DFT results

ordered Mg₀.₂Cd₀.₈S₀.₄Te₀.₆ (R3m, no. 160) was studied in DFT-LDA, where its cell volume (hexagonal axes) equals 883.6 Å³, its number of atoms in the cell equals 30 and its volume per atom equals 29.45 Å³. Within r²SCAN, rhombohedral BiAlO₃ is found to have a volume of the conventional unit cell (hexagonal axes) of 333.9 Å³ and a number of atoms in the cell of 30. Within r²SCAN, AlTaO4 (Pbcn) is found to have a conventional cell volume (Z = 4) of 240.2 Å³. Within r²SCAN+rVV10, NaBa2NCl2 (P-3m1) is found to have a conventional cell volume (6 atoms) of 152.7 Å³. Ni4Al2BiSb (Pm) was studied in DFT-LDA, where its cell volume V equals 115.6 Å³ and its number of atoms in the cell equals 8. ZrMnGe (P-62m) was studied in GGA-PBEsol, where its unit cell volume (9 atoms) equals 143.8 Å³. MgAl₃SiAs₅ (C222₁, no. 20) was studied in r²SCAN, where its cell volume equals 922.4 Å³, its number of formula units Z equals 4 and its volume per atom equals 23.06 Å³. VMoN (P4/nmm, no. 129) was studied in PET-OMat-S (machine-learned potential), where its conventional cell volume (Z = 2) equals 67.41 Å³.